Computed values

BaSrZn<sub>2</sub>SiAl [P3m1] by WC -> unit cell volume 154.0 Å³, number of atoms in the cell 6
V<sub>3</sub>Mo<sub>2</sub>Pd [P4/mmm] by r²SCAN -> unit cell volume (Z = 1) 86.08 Å³
Ca<sub>3</sub>Ni<sub>2</sub>O<sub>5</sub> [Cmmm] by PBEsol -> unit cell volume (20 atoms) 229.5 Å³
SrRh<sub>2</sub>Ga<sub>2</sub> [Fddd] by PET-OMat-S (machine-learned potential) -> unit cell volume 839.8 Å³, number of atoms in the cell 40
Fe<sub>2</sub>RhCoAl<sub>4</sub> [P4/mmm] by SevenNet-l3i5 (machine-learned potential) -> unit cell volume (Z = 1) 98.56 Å³
ZnBr<sub>2</sub> [R-3m] by LDA -> unit cell volume (hexagonal axes) 211.5 Å³, number of atoms in the cell 9
Ga2NAs [R3m] by MACE-MPA-0 (machine-learned potential) -> unit cell volume (hexagonal axes) 208.1 Å³, number of formula units Z 3
Sc<sub>2</sub>Mn<sub>3</sub>Fe [P6<sub>3</sub>/mmc] by SevenNet-l3i5 (machine-learned potential) -> unit cell volume (Z = 2) 168.8 Å³
YAgS<sub>2</sub> [P2<sub>1</sub>2<sub>1</sub>2<sub>1</sub>] by r²SCAN -> unit cell volume 355.7 Å³, number of formula units Z 4
La<sub>2</sub>Ni<sub>2</sub>Se<sub>5</sub> [P2<sub>1</sub>/c] by r2SCAN+rVV10 -> unit cell volume 793.4 Å³, number of formula units Z 4
KGaOS [Pmm2] by SevenNet-0 (machine-learned potential) -> unit cell volume (Z = 1) 84.87 Å³
CaTiO<sub>3</sub> [P4mm] by PBEsol (remark: doubtful: it relaxed to a cell whose proportions differ from the given one's by over 8%) -> unit cell volume 58.36 Å³, number of formula units Z 1